Simulation summary

Formula & Method & Remark & Result & measured \\
\hline
rhombohedral TiNb$_{3}$O$_{6}$(11$\bar{2}$0) grown on tetragonal CuInS$_{2}$(101), fit 2 & r²SCAN+rVV10 with HSE06 band edges & - & valence offset (film less substrate) -0.0286 eV; conduction offset (film less substrate) 0.131 eV & - \\
orthorhombic Sc$_{2}$Se$_{3}$(001) grown on cubic Ge(110) & r²SCAN+rVV10 with HSE06 band edges & - & valence offset (film less substrate) -1.28 eV; conduction offset (film less substrate) -0.706 eV & - \\
orthorhombic GdAlO$_{3}$(100) grown on tetragonal ZrO$_{2}$(100) & r²SCAN+rVV10 with HSE06 band edges & 4f levels left out & valence offset (film less substrate) -0.93 eV; conduction offset (film less substrate) 0.21 eV & - \\
Fm-3m PbTe(100) on P-4m2 HgCdTe2(001) [zincblende (100)] & r²SCAN+rVV10 with HSE06 band edges & - & valence offset (film less substrate) 0.413 eV; conduction offset (film less substrate) 0.366 eV & - \\
cubic ZnSe(110) grown on tetragonal CuGaSe$_{2}$(110) & r²SCAN+rVV10 with HSE06 band edges & - & valence offset (film less substrate) -0.712 eV; conduction offset (film less substrate) 0.265 eV & the interface of ZnSe with CuGaSe2: valence band offset 0.6 eV (in size, core-level XPS) \\
tetragonal Bi$_{2}$O$_{2}$Te(112) grown on rhombohedral RbNdS$_{2}$(0001) & r²SCAN+rVV10 with HSE06 band edges & 4f levels left out & valence offset (film less substrate) 0.49 eV & - \\
cubic ZnSe(110) grown on tetragonal AlInAs$_{2}$(100) [zincblende (110)] & HSE06 hybrid DFT & not checked against measurements & valence offset (film less substrate) -0.97 eV; conduction offset (film less substrate) -0.04 eV & - \\
hexagonal AlN(11$\bar{2}$0) grown on monoclinic Nb$_{2}$O$_{5}$(100) & r²SCAN+rVV10 with HSE06 band edges & - & valence offset (film less substrate) 0.67 eV; conduction offset (film less substrate) 2.20 eV & - \\
cubic MgAl$_{2}$O$_{4}$(110) grown on perovskite LaLuO$_{3}$(100) & r²SCAN+rVV10 with HSE06 band edges & - & valence offset (film less substrate) -0.54 eV; conduction offset (film less substrate) 0.17 eV & - \\
orthorhombic AlTaO$_{4}$(010) grown on α-BiTaO$_{4}$(110) & r²SCAN+rVV10 with HSE06 band edges & - & valence offset (film less substrate) 0.158 eV; conduction offset (film less substrate) 0.927 eV & - \\
cubic SrS(100) grown on tetragonal Cu$_{2}$HgSiTe$_{4}$(001) & r²SCAN+rVV10 with HSE06 band edges & - & valence offset (film less substrate) -1.58 eV; conduction offset (film less substrate) 1.15 eV & - \\
cubic ZnSe$_{2}$(110) grown on skutterudite CoSb$_{3}$(110) & r²SCAN+rVV10 with HSE06 band edges & - & valence offset (film less substrate) -0.321 eV; conduction offset (film less substrate) 0.538 eV & - \\
tetragonal Ca$_{4}$Sb$_{2}$O(001) grown on cubic GaN(110) & r²SCAN+rVV10 with HSE06 band edges & - & valence offset (film less substrate) 1.91 eV; conduction offset (film less substrate) 0.27 eV & - \\
Pm-3m K3OI(100) on Aem2 Bi2TeO5(100) & r²SCAN+rVV10 with HSE06 band edges & - & valence offset (film less substrate) 0.346 eV; conduction offset (film less substrate) -0.386 eV & - \\
rhombohedral CdCN$_{2}$(01$\bar{1}$2) grown on monoclinic HfZrO$_{4}$(001) [ferroelectric hafnia (100)], fit 2 & r²SCAN+rVV10 with HSE06 band edges & - & valence offset (film less substrate) 1.85 eV; conduction offset (film less substrate) -0.274 eV & - \\
rhombohedral YOF(0001) grown on rhombohedral GeSb$_{2}$Te$_{4}$(0001) & r²SCAN+rVV10 with HSE06 band edges & - & valence offset (film less substrate) -2.99 eV; conduction offset (film less substrate) 3.44 eV & - \\